Simulation summary

monoclinic C4H16In2N2S7Sb2 (C2/c, No. 15) was studied in r2SCAN+rVV10, where its average Bader volume of N equals 10.3 Å^3, its average Bader volume of H equals 5.5 Å^3, its average Bader volume of In equals 18.7 Å^3, its average Bader volume of Sb equals 25.8 Å^3, its average Bader volume of C equals 9.7 Å^3 and its average Bader volume of S equals 32.9 Å^3.
tetragonal RuSb2O6 (P42/mnm, No. 136) was studied in DFT-r2SCAN, where its average Bader volume of Ru equals 12.9 Å^3, its average Bader volume of Sb equals 9.7 Å^3 and its average Bader volume of O equals 12.1 Å^3.
Within r2SCAN+rVV10, alpha-S (Fddd) is found to have an average Bader volume of S of 25.1 Å^3.
orthorhombic ZnGaAl (Amm2, No. 38) was studied in DFT-r2SCAN, where its average Bader volume of Zn equals 17.0 Å^3, its average Bader volume of Ga equals 18.9 Å^3 and its average Bader volume of Al equals 12.9 Å^3.
tetragonal TcAlGe (I4mm, No. 107) was studied in DFT-r2SCAN, where its average Bader volume of Tc equals 20.5 Å^3, its average Bader volume of Al equals 5.9 Å^3 and its average Bader volume of Ge equals 15.9 Å^3.
monoclinic AgZn4Al5 (C2/m, No. 12) was studied in DFT-r2SCAN, where its average Bader volume of Ag equals 20.8 Å^3, its average Bader volume of Zn equals 16.4 Å^3 and its average Bader volume of Al equals 13.9 Å^3.
Within DFT-r2SCAN, tetragonal Fe4Pd5Pt4 (I4/m, No. 87) is found to have an average Bader volume of Fe of 10.1 Å^3, an average Bader volume of Pd of 15.3 Å^3 and an average Bader volume of Pt of 17.6 Å^3.
cubic Ag3TaSe4 (P-43m, No. 215) was studied in r2SCAN+rVV10, where its average Bader volume of Ag equals 23.4 Å^3, its average Bader volume of Ta equals 15.2 Å^3 and its average Bader volume of Se equals 35.3 Å^3.
SrRh4As3 (P4/mmm) was studied in DFT-r2SCAN, where its average Bader volume of Sr equals 18.7 Å^3, its average Bader volume of Rh equals 17.5 Å^3 and its average Bader volume of As equals 18.8 Å^3.
monoclinic InAl2N3 (Cc, No. 9) was studied in DFT-r2SCAN, where its average Bader volume of In equals 14.3 Å^3, its average Bader volume of Al equals 3.9 Å^3 and its average Bader volume of N equals 16.4 Å^3.
Within r2SCAN+rVV10, rhombohedral CsTlIBr (R3m, No. 160) is found to have an average Bader volume of Cs of 39.6 Å^3, an average Bader volume of Tl of 33.9 Å^3, an average Bader volume of I of 55.1 Å^3 and an average Bader volume of Br of 44.0 Å^3.
triclinic C16H10O2S (P-1, No. 2) was studied in r2SCAN+rVV10, where its average Bader volume of C equals 10.5 Å^3, its average Bader volume of H equals 6.1 Å^3, its average Bader volume of O equals 17.6 Å^3 and its average Bader volume of S equals 26.1 Å^3.